1. monoclinic CoPdFe₆Pt₂Ni₆ [#8]: DFT (PBEsol) cell volume V 374.3 Å³, number of formula units Z 2
2. tetragonal ordered Ti₀.₅Hf₂.₅Ta₂ [#123]: PET-OMat-S (machine-learned potential) conventional cell volume 201.2 Å³, number of atoms in the cell 10
3. rhombohedral ordered Hg₀.₂Mg₀.₈S₀.₄Te₀.₆ [#160]: PET-OMAD-S (machine-learned potential) conventional cell volume (hexagonal axes) 868.8 Å³, number of atoms in the cell 30
4. cubic LiAlC [#216]: r2SCAN+rVV10 volume of the conventional unit cell (12 atoms) 116.8 Å³
5. tetragonal Ca₃Sc₂O₆ [#139]: r2SCAN meta-GGA volume of the conventional unit cell (Z = 2) 303.9 Å³
6. LaOs2Ga2C [P4/mmm]: DFT (PBEsol) conventional cell volume 95.23 Å³, number of formula units Z 1
7. tetragonal CaCuSe₂ [#123]: r2SCAN meta-GGA cell volume 91.89 Å³, number of formula units Z 1
8. monoclinic TiNb₂Te₆ [#12]: rev-vdW-DF2 conventional cell volume (18 atoms) 473.6 Å³
9. Ga2BAlN3As [Pm]: HSE06 hybrid DFT unit cell volume 94.58 Å³, number of atoms in the cell 8
10. tetragonal Cs₃FeCl₄F₂ [#123]: r2SCAN+U+rVV10 cell volume V 533.2 Å³, number of formula units Z 2
11. trigonal NaLi₂AcP₂ [#164]: r2SCAN+D3(BJ) unit-cell volume (Z = 1) 119.1 Å³
12. monoclinic Mn₃Pd₇ [#12]: revTPSS unit-cell volume (20 atoms) 287.4 Å³
13. PbAl2TiO6 [P-3m1]: PBE+D3(BJ) unit-cell volume (10 atoms) 113.7 Å³
14. A15 V₃Sn: optB88-vdW cell volume V 121.0 Å³, number of atoms in the cell 8
15. Ag4AlGa3S8 [C2]: PET-OMAD-S (machine-learned potential) unit cell volume 668.3 Å³, number of formula units Z 2
16. tetragonal CaPbZr₂O₆ [#123]: DFT (PBE) unit cell volume 144.0 Å³, number of atoms in the cell 10